Calculated properties

Yb2CoRuO6 in P-1 was studied in r²SCAN+U, where its minimum ruthenium–oxygen bond distance d$_{min}$ equals 1.96 Å, its minimum cobalt–oxygen bond distance d$_{min}$ equals 2.02 Å and its minimum ytterbium–oxygen bond distance d$_{min}$ equals 2.22 Å. Within r²SCAN, Sn$_{3}$PdIr$_{2}$La$_{3}$ in P$\bar{6}$2m is found to have a minimum palladium–tin bond distance d$_{min}$ of 2.84 Å, a minimum iridium–tin bond distance d$_{min}$ of 2.89 Å and a minimum lanthanum–iridium bond distance d$_{min}$ of 3.10 Å. Within r²SCAN, Ca6Ag2AuN in P21/c is found to have a minimum calcium–nitrogen bond distance d$_{min}$ of 2.43 Å, a minimum calcium–gold bond distance d$_{min}$ of 2.91 Å and a minimum calcium–silver bond distance d$_{min}$ of 3.06 Å. Ga$_{3}$Tb$_{5}$ in I4/mcm was studied in r²SCAN, where its minimum Ga–Ga interatomic distance equals 2.60 Å and its minimum terbium–gallium bond distance d$_{min}$ equals 3.04 Å. Mn$_{2}$I$_{3}$Br$_{3}$ in Pm was studied in r²SCAN+U+rVV10, where its minimum manganese–bromine bond distance d$_{min}$ equals 2.60 Å and its minimum manganese–iodine bond distance d$_{min}$ equals 2.92 Å. ReK$_{2}$Cl$_{4}$F$_{2}$ in I4/mmm was studied in r²SCAN+rVV10, where its minimum rhenium–fluorine bond distance d$_{min}$ equals 1.95 Å, its minimum rhenium–chlorine bond distance d$_{min}$ equals 2.36 Å and its minimum potassium–chlorine bond distance d$_{min}$ equals 3.26 Å. Within r²SCAN, IrUGe$_{2}$ in Immm is found to have a minimum Ge–Ge interatomic distance of 2.44 Å, a minimum iridium–germanium bond distance d$_{min}$ of 2.47 Å, a minimum uranium–germanium bond distance d$_{min}$ of 2.97 Å and a minimum uranium–iridium bond distance d$_{min}$ of 3.18 Å. Within r²SCAN, Ga$_{4}$Ba$_{5}$ in C2/m is found to have a minimum Ga–Ga interatomic distance of 2.48 Å and a minimum barium–gallium bond distance d$_{min}$ of 3.37 Å. CdCu$_{2}$ Laves phase in P6$_{3}$/mmc was studied in r²SCAN, where its minimum Cu–Cu interatomic distance equals 2.46 Å and its minimum copper–cadmium bond distance d$_{min}$ equals 2.87 Å. Within r²SCAN, SnBeNa$_{2}$As$_{2}$ in P3m1 is found to have a minimum beryllium–arsenic bond distance d$_{min}$ of 2.25 Å, a minimum tin–arsenic bond distance d$_{min}$ of 2.65 Å and a minimum sodium–arsenic bond distance d$_{min}$ of 3.02 Å. MgZnAl2 in I-4m2 was studied in r²SCAN, where its minimum magnesium–aluminum bond distance d$_{min}$ equals 2.87 Å, its minimum magnesium–zinc bond distance d$_{min}$ equals 2.87 Å and its minimum zinc–aluminum bond distance d$_{min}$ equals 2.87 Å. 3R-Nb$_{2}$CS$_{2}$ was studied in r²SCAN+rVV10, where its minimum niobium–carbon bond distance d$_{min}$ equals 2.24 Å and its minimum niobium–sulfur bond distance d$_{min}$ equals 2.49 Å.